First-principles data

## YRh on top of InGaAs₂ (001)
r²SCAN with HSE06 band edges results
remark: this method failed its lab check
Schottky barrier to the conduction band: -0.33 eV
Schottky barrier to the valence band: 0.85 eV

## LiPd₆Te [Fm3̄m, #225]
DFT (r2SCAN) results
net spin moment: 0.00 μB per atom

## Yb₂CuOsO₆ [C2/m, #12]
hybrid DFT (HSE06) results
theoretical energy band gap: 0.69 eV

## Cu₂CoSiO₅ [C2/m, #12]
r²SCAN+U and HSE06 results
static εr: 8.3

## 1L-HfSSe/1L-WTe₂
r²SCAN+rVV10 with HSE06 band edges results
remark: unreliable, as it has next to no gap
barrier height for electrons going from WTe₂ to HfSSe: -1.10 eV

## La₂Mn₂O₃Se₂ [I4/mmm, #139], neutral vacancy on the O sublattice, Wyckoff position 2a at (0, 0, 0), O-rich limit
DFT (r2SCAN) results
unrelaxed defect formation energy: 5.06 eV
change in net magnetisation: 0.0 Bohr magnetons

## VCr₂ [I4/mmm, #139]
DFT (r2SCAN) results
interband imaginary permittivity ε″ at 3 eV: 30
interband imaginary permittivity ε″ at 5 eV: 9.8

## body-centered cubic Nb, [110], [001] shear strain component = +1.8%
DFT (r2SCAN) results
density of states N(E) averaged over approximately EF ± 0.2 eV: 1.480 states/eV per atom
mean magnitude of the group velocity on the Fermi surface: 5.756 10⁵ m/s